crystal & symmetry & functional & result \\
\hline
Rb2Li4UO6 & P-3m1 & r2SCAN+D3(BJ)-ATM & unit-cell volume (Z = 1) 178.9 Å³; volume per atom 13.76 Å³ \\
Sn3Br4F8 & P21/c & rev-vdW-DF2 & unit-cell volume (30 atoms) 713.4 Å³ \\
Sc2SnP & R-3m, rhombohedral & mBEEF & unit-cell volume (hexagonal axes) 259.5 Å³; number of formula units Z 3 \\
CdSiP2 & Pna21, orthorhombic & DFT (r2SCAN) & unit-cell volume 340.3 Å³; number of atoms in the cell 16 \\
Zr2MoSi2 & C2/m, monoclinic & r2SCAN+rVV10 & unit-cell volume (Z = 4) 348.1 Å³ \\
LuScZr2O7 & Imma, orthorhombic & DFT (r2SCAN) & unit-cell volume 546.9 Å³; number of formula units Z 4; volume per atom 12.43 Å³ \\
zircon-type LaVO4 & - & SCAN+rVV10 & unit-cell volume 360.3 Å³; number of atoms in the cell 24 \\
Lu5In3 & P63/mcm & DFT (r2SCAN) & unit-cell volume (16 atoms) 427.0 Å³ \\
Au2I6Br & P-1, triclinic & r2SCAN+rVV10 & unit-cell volume (9 atoms) 333.7 Å³ \\
Sr2Ni3IrGe4 & P-4m2, tetragonal & DFT (r2SCAN) & unit-cell volume (10 atoms) 175.2 Å³ \\
Nb3Si2 & P4/mbm, tetragonal & r2SCAN+rVV10 & unit-cell volume 157.8 Å³; number of atoms in the cell 10 \\
HfTi2Pt4Bi4 & I-42m, tetragonal & PBE0-1/3+SOC & unit-cell volume 501.6 Å³; number of atoms in the cell 22 \\
La5Sn2O12 & C2/m & DFT (r2SCAN) & unit-cell volume (Z = 2) 603.3 Å³; volume per atom 15.88 Å³ \\
Mo4AlSiN2 & P-6m2, hexagonal & DFT (r2SCAN) & unit-cell volume 99.84 Å³; number of formula units Z 1 \\
Zr3N4 & Fd-3m & PET-OMat-S (machine-learned potential) & unit-cell volume (Z = 8) 768.7 Å³ \\
ScPtCdAl & F-43m, cubic & PET-OMat-S (machine-learned potential) & unit-cell volume (Z = 4) 288.5 Å³; volume per atom 18.03 Å³ \\
MgAlRhO4 & Imma & DFT (r2SCAN) & unit-cell volume 281.7 Å³; number of formula units Z 4 \\
In3NSb2 & P3m1, trigonal & MACE-MPA-0 (machine-learned potential) & unit-cell volume (6 atoms) 172.1 Å³; volume per atom 28.69 Å³ \\
A15 Cr3Ge & - & CHGNet 0.3.0 (machine-learned potential) & unit-cell volume 96.82 Å³; number of atoms in the cell 8 \\
LuMnRuSi2 & I-4m2, tetragonal & PET-OMat-S (machine-learned potential) & unit-cell volume (10 atoms) 158.9 Å³ \\
MgIr2Al & Fm-3m, cubic & DFT (r2SCAN) & unit-cell volume 222.4 Å³; number of formula units Z 4 \\
Cs2Te2S & Pnma, orthorhombic & r2SCAN+rVV10 & unit-cell volume (Z = 4) 782.4 Å³ \\
Cr2Te2BrI & Pmm2, orthorhombic & rVV10 & unit-cell volume (6 atoms) 171.8 Å³ \\
NiCuAl2 & Imm2 & DFT (PBEsol) & unit-cell volume 101.5 Å³; number of atoms in the cell 8 \\